DFT results

At the r2SCAN+rVV10 level, La10NiSb5 (Pmc2_1) shows a total spin magnetic moment with spin-orbit coupling of 2.28 μB per formula unit.
According to r2SCAN+rVV10, CsTi5Te8 (C2/m) has a total spin magnetic moment with spin-orbit coupling of 3.09 μB per formula unit.
At the r2SCAN+rVV10 level, Y10IrSb5 (Pmc21) shows a total spin magnetic moment with spin-orbit coupling of 2.26 μB per formula unit.
According to r²SCAN, K3Li2TlF9 (P-3m1) has a total spin magnetic moment with spin-orbit coupling of 1.00 μB per formula unit.